Simulation summary

[r2SCAN] SrNi2Rh3(10-11) slab [P6/mmm], top layer half a layer of Ni, then SrRh2: workfunction = 3.73 eV
[r2SCAN] W2B [I4/mcm], (110) surface, ending in 2 W over W: workfunction = 5.01 eV
[r2SCAN+rVV10] antiperovskite La3AlN [Pm-3m], (100) surface, ending in La2N over LaAl: workfunction = 2.79 eV
[r2SCAN] PdBe(201) slab [P213]: workfunction = 4.68 eV